Simulation summary

TaNb2Mo2 in I4/mmm by r2SCAN => cell volume V (10 atoms) 169.1 Å³
wolframite-type scandium niobate in P2/c by r2SCAN => unit-cell volume (Z = 2) 139.6 Å³
α-copper indium diselenide by PBEsol => volume of the unit cell 386.1 Å³, number of atoms in the cell 16, volume per atom 24.13 Å³
Pb₃Sb in Pmmm by PET-OMat-S (machine-learned potential) (remark: doubtful: it relaxed to a cell whose proportions differ from the given one's by over 8%) => unit cell volume 123.9 Å³, number of atoms in the cell 4
BaSrPb₂O₆ in Imm2 by HISS => unit cell volume 294.8 Å³, number of formula units Z 2
Sr7Co2O10 in Imm2 by r2SCAN => unit-cell volume 559.4 Å³, number of atoms in the cell 38
ScGaBi₂S₆ in Pm by WC => unit cell volume 240.9 Å³, number of atoms in the cell 10, volume per atom 24.09 Å³
PbSiCl₆ in Fm3̄m by LDA => volume of the conventional unit cell 1002 Å³, number of atoms in the cell 32
TaAgCu4 in F-43m by EAM (force field) => unit-cell volume (Z = 4) 326.6 Å³
RuOCl₂ in Immm by r2SCAN+D3(BJ) => unit cell volume (Z = 2) 146.5 Å³
HfNbTi2O8 in Cmmm by PBEsol => unit-cell volume (24 atoms) 270.3 Å³
Zr₃In₂Al in P4/mmm by OFR2 => volume of the unit cell (6 atoms) 123.6 Å³